{"compound": "MgRh14Ir", "space_group": "P4/mmm", "method": "DFT-r2SCAN", "mean Mg Bader volume [Å³]": 4.8, "mean Rh Bader volume [Å³]": 14.4, "mean Ir Bader volume [Å³]": 15.5}
{"compound": "Ti3Ta2Mo3", "space_group": "Immm", "method": "DFT-r2SCAN", "mean Ti Bader volume [Å³]": 10.8, "mean Ta Bader volume [Å³]": 18.4, "mean Mo Bader volume [Å³]": 20.9}
{"compound": "RuPd", "space_group": "P4/nmm", "method": "DFT-r2SCAN", "mean Ru Bader volume [Å³]": 13.5, "mean Pd Bader volume [Å³]": 14.9}
{"compound": "Mn4RhS8", "space_group": "C2/m", "method": "DFT-r2SCAN", "mean Mn Bader volume [Å³]": 9.6, "mean Rh Bader volume [Å³]": 14.2, "mean S Bader volume [Å³]": 22.0}
{"compound": "Mg2AgIn8", "space_group": "P4/mmm", "method": "DFT-r2SCAN", "mean Mg Bader volume [Å³]": 8.6, "mean Ag Bader volume [Å³]": 22.3, "mean In Bader volume [Å³]": 28.6}
{"compound": "Sc6AlSi2", "space_group": "Immm", "method": "DFT-r2SCAN", "mean Sc Bader volume [Å³]": 15.5, "mean Al Bader volume [Å³]": 37.1, "mean Si Bader volume [Å³]": 28.4}
{"compound": "Tl2NdSmSe4", "space_group": "P2/m", "method": "r2SCAN+rVV10", "mean Tl Bader volume [Å³]": 31.0, "mean Nd Bader volume [Å³]": 20.0, "mean Sm Bader volume [Å³]": 18.8, "mean Se Bader volume [Å³]": 34.7}
{"compound": "Na3TeO3F3", "space_group": "R3", "method": "DFT-r2SCAN", "mean Na Bader volume [Å³]": 8.5, "mean Te Bader volume [Å³]": 9.2, "mean O Bader volume [Å³]": 17.6, "mean F Bader volume [Å³]": 15.2}